Computed values

We ran r2SCAN meta-GGA on CaMg₄Pd [Pmma, orthorhombic] and found that its ωp is 5.10 eV, its root-mean-square Fermi velocity is 7.02 ×10⁵ m/s, its interconnect figure of merit ρλ is 14.0 ×10⁻¹⁶ Ω m², its plasma frequency along the direction where it is lowest is 4.58 eV, its maximum Drude plasma frequency is 5.47 eV and its ρ0λ along the best axis is 12.6 ×10⁻¹⁶ Ω m².
We ran r2SCAN meta-GGA on In4Sn4SbP3 [P-43m] and found that its mean atomic volume is 28.4 Å^3/atom.
We ran r²SCAN+U on CaVF5 [C2/c] and found that its Ca-projected mean phonon frequency is 228 1/cm, its V-projected mean phonon frequency is 332 1/cm and its F-projected mean phonon frequency is 283 1/cm.
We ran r2SCAN meta-GGA on V3W3Si2 [R32] (remark: metallic, and in good metals electrons carry most of the heat) and found that its Pugh's ductility index (B/G) is 1.67, its longitudinal sound velocity is 6.33 km s⁻¹, its transverse speed of sound is 3.65 km s⁻¹, its average elastic wave velocity vm is 4.06 km s⁻¹, its Debye temperature TD is 504 K and its κ_min is 1.3 W/mK.
We ran DD-RSH-CAM on a missing Te atom in HgCd₃Te₄ [P4̄3m, cubic] (remark: further charges may be stable) and found that its E(2+/0) - E_VBM is 0.81 eV and its E_CBM - E(2+/0) is 0.63 eV.
We ran r2SCAN meta-GGA on RbAg3Se2 [C2/m] and found that its modulus of elasticity in shear is 12.3 GPa, its elastic modulus (E) is 32.7 GPa, its Poisson coefficient is 0.33, its density is 6.24 g/cm^3, its K is 32.1 GPa and its Ranganathan–Ostoja-Starzewski anisotropy index is 1.6.
When a hexagonal MoS₂ (0001)/cubic GeTe (111) stack is calculated with r²SCAN+rVV10, the work of separation per unit area is 0.32 J m⁻², the smallest cross-interface atomic separation is 3.01 angstrom and the interface dipole is 0.16 eV.
When Y6MnBr10 [P-1] is calculated with r²SCAN+rVV10, the mean Mn spin magnetic moment including the spin polarization it induces is 3 μB.